Formula  Space group  Method  Remark  Result
PbFe2S3  Cmcm, orthorhombic  DFT (PBE)  -  volume of the conventional unit cell 453.9 Å³; number of atoms in the cell 24
CuAgZnGeS4  I-4  DFT (PBEsol)  -  volume of the conventional unit cell 311.9 Å³; number of atoms in the cell 16
Hf2Ti4HgC4Cl3  P-3m1, trigonal  DFT (PBEsol)  -  volume of the conventional unit cell (Z = 2) 435.1 Å³
Hg4Si3GeS4  Cm, monoclinic  DFT (r2SCAN)  -  volume of the conventional unit cell 578.6 Å³; number of formula units Z 2
HfTiHSe  P4/nmm  r2SCAN+rVV10  -  volume of the conventional unit cell (8 atoms) 123.0 Å³
Ga2TeSe  P-6m2, hexagonal  PBE+D3(BJ)  -  volume of the conventional unit cell 218.3 Å³; number of formula units Z 2
Pb3SnSe4  C2/m, monoclinic  MACE-MPA-0 (machine-learned potential)  -  volume of the conventional unit cell (Z = 2) 473.3 Å³; volume per atom 29.58 Å³
Zr5Mo  C2/m  DFT (r2SCAN)  -  volume of the conventional unit cell 260.5 Å³; number of atoms in the cell 12
Hg5SeS4  P3m1, trigonal  r2SCAN+rVV10  -  volume of the conventional unit cell (20 atoms) 525.4 Å³; volume per atom 26.27 Å³
La6InGe2  Immm  DFT (r2SCAN)  -  volume of the conventional unit cell (36 atoms) 1152 Å³
SrRuFeO6  P-31m, trigonal  DFT (PBEsol)  not the ground state  volume of the conventional unit cell 232.1 Å³; number of formula units Z 2
Zr2TaSe6  R-3, rhombohedral  r2SCAN+D3(BJ)  -  volume of the conventional unit cell (hexagonal axes) 651.7 Å³; number of formula units Z 3
GaBAs2  P-4m2  PBE+D4  -  volume of the conventional unit cell 71.29 Å³; number of atoms in the cell 4
Li2Co3NbO8  P63mc, hexagonal  PBE+U  -  volume of the conventional unit cell (28 atoms) 270.2 Å³
BaCu2O2  I41/amd, tetragonal  hybrid DFT (HSE06)  -  volume of the conventional unit cell (Z = 4) 332.8 Å³; volume per atom 16.64 Å³
Ba2PtO3  Immm, orthorhombic  r2SCAN+rVV10  -  volume of the conventional unit cell 208.9 Å³; number of formula units Z 2